DFT results

Formula	Space group	Method	Result
Mo2MnGaN	P4/mmm	r²SCAN	energy above hull (E_hull) 128 meV per atom; atomisation energy per atom 4.68 eV per atom; electronic density of states at the Fermi level N(EF) 0.52 per eV per atom; band value of the electronic specific heat coefficient 6.15 mJ/(mol K²); ρ 8.41 g cm⁻³
Nb₆VFe	I4/mmm	r²SCAN	energy above hull (E_hull) 78 meV per atom; atomisation energy per atom 5.94 eV per atom; electronic density of states at the Fermi level N(EF) 0.87 per eV per atom; band value of the electronic specific heat coefficient 16.48 mJ/(mol K²); ρ 8.29 g cm⁻³
PtSn₄	Ccce	r²SCAN	energy above hull (E_hull) 43 meV per atom; atomisation energy per atom 3.96 eV per atom; electronic density of states at the Fermi level N(EF) 0.29 per eV per atom; band value of the electronic specific heat coefficient 3.40 mJ/(mol K²); ρ 9.29 g cm⁻³; E_form (SOC) -0.206 eV per atom
PuOs₄P₁₂	Im-3	r²SCAN	energy above hull (E_hull) 0.0 meV per atom; atomisation energy per atom 5.16 eV per atom; electronic density of states at the Fermi level N(EF) 0.15 per eV per atom; band value of the electronic specific heat coefficient 6.1 mJ/(mol K²); ρ 8.66 g cm⁻³; E_form (SOC) -0.658 eV per atom
BaNiCuSi	P6₃mc	r²SCAN	energy above hull (E_hull) 36 meV per atom; atomisation energy per atom 4.18 eV per atom; electronic density of states at the Fermi level N(EF) 0.48 per eV per atom; band value of the electronic specific heat coefficient 4.56 mJ/(mol K²); ρ 5.84 g cm⁻³
ScMg₃Ag₄	P4/mmm	r²SCAN	energy above hull (E_hull) 20 meV per atom; atomisation energy per atom 2.80 eV per atom; electronic density of states at the Fermi level N(EF) 0.43 per eV per atom; band value of the electronic specific heat coefficient 8.08 mJ/(mol K²); ρ 6.14 g cm⁻³
Ta₅Ge₃	I4/mcm	r²SCAN	energy above hull (E_hull) 21 meV per atom; atomisation energy per atom 6.82 eV per atom; electronic density of states at the Fermi level N(EF) 0.41 per eV per atom; band value of the electronic specific heat coefficient 7.76 mJ/(mol K²); ρ 14.15 g cm⁻³; E_form (SOC) -0.413 eV per atom
Rb₃Sb₂OCl₁₀	I4/mmm	r²SCAN+rVV10	energy above hull (E_hull) 26 meV per atom; atomisation energy per atom 3.06 eV per atom; electronic density of states at the Fermi level N(EF) 0.25 per eV per atom; band value of the electronic specific heat coefficient 9.3 mJ/(mol K²); ρ 3.15 g cm⁻³; E_form (SOC) -1.553 eV per atom
CuAuAl₄	P4/mmm	r²SCAN	energy above hull (E_hull) 5 meV per atom; atomisation energy per atom 3.96 eV per atom; electronic density of states at the Fermi level N(EF) 0.27 per eV per atom; band value of the electronic specific heat coefficient 3.84 mJ/(mol K²); ρ 6.03 g cm⁻³; E_form (SOC) -0.364 eV per atom
Ru₄Zn₂SnGe	P4/mmm	r²SCAN	energy above hull (E_hull) 65 meV per atom; atomisation energy per atom 4.51 eV per atom; electronic density of states at the Fermi level N(EF) 0.79 per eV per atom; band value of the electronic specific heat coefficient 14.96 mJ/(mol K²); ρ 10.66 g cm⁻³; E_form (SOC) -0.097 eV per atom
HfGa	I4₁/amd	r²SCAN	energy above hull (E_hull) 0.0 meV per atom; atomisation energy per atom 5.21 eV per atom; electronic density of states at the Fermi level N(EF) 0.39 per eV per atom; band value of the electronic specific heat coefficient 1.86 mJ/(mol K²); ρ 11.19 g cm⁻³; E_form (SOC) -0.604 eV per atom
ZrPt₂Al₄	Pnma	r²SCAN	energy above hull (E_hull) 32 meV per atom; atomisation energy per atom 5.47 eV per atom; electronic density of states at the Fermi level N(EF) 0.40 per eV per atom; band value of the electronic specific heat coefficient 6.65 mJ/(mol K²); ρ 8.46 g cm⁻³; E_form (SOC) -0.982 eV per atom